DFT results

r2SCAN run on tetragonal SnAgCoGe2 (space group I4/mmm) finished: volume of the conventional unit cell = 362.4 Å³, number of atoms in the cell = 20
PET-MAD-S 1.6 (machine-learned potential) run on Si7Ge2C2Sn3 (space group Cm) finished: conventional cell volume (28 atoms) = 556.8 Å³
r2SCAN+rVV10 run on rhombohedral discandium trisulfide (Sc2S3) (space group R-3m) finished: cell volume (hexagonal axes, Z = 3) = 337.5 Å³
r2SCANh run on hexagonal vanadium(II) oxide (VO) (space group P63/mmc) finished: cell volume = 39.20 Å³, number of atoms in the cell = 4
r2SCAN run on hexagonal Al2NiZr6 (space group P-62m) finished: cell volume V (9 atoms) = 182.7 Å³
HSE12s run on monoclinic In4Ag2Au (space group C2/m) finished: unit-cell volume = 319.2 Å³, number of formula units Z = 2
r2SCAN+rVV10 run on orthorhombic SnRb2Br4 (space group Cmce) finished: unit cell volume (Z = 4) = 1096 Å³
PET-OMat-S (machine-learned potential) run on SnSi5Ge6 (space group P3m1) finished: unit cell volume (Z = 1) = 277.5 Å³, volume per atom = 23.13 Å³
HSEsol run on monoclinic Tl2Na3Br5 (space group C2/m) finished: unit cell volume = 606.1 Å³, number of formula units Z = 2
HSE06+D3 run on monoclinic PtSnTi2Se8 (space group C2/m) finished: unit-cell volume = 556.3 Å³, number of formula units Z = 2, volume per atom = 23.18 Å³
PBE run on fluorite calcium difluoride finished: cell volume (Z = 4) = 167.1 Å³
HSE06 run on monoclinic Cs2H2Te (space group C2/c) finished: unit cell volume = 719.7 Å³, number of atoms in the cell = 20
HSE06+D3 run on trigonal CBi2 (space group P-3m1) finished: volume of the unit cell (Z = 6) = 459.4 Å³
MACE-MPA-0 (machine-learned potential) run on tetragonal Zn4RuTi3 (space group P4/mmm) finished: cell volume = 121.8 Å³, number of formula units Z = 1, volume per atom = 15.22 Å³
rVV10 run on UO2Br (space group Cmcm) finished: volume of the conventional unit cell (16 atoms) = 338.4 Å³
SevenNet-0 (machine-learned potential) run on V2Mn3Co (space group R-3m) finished: cell volume (hexagonal axes, Z = 3) = 208.9 Å³, volume per atom = 11.61 Å³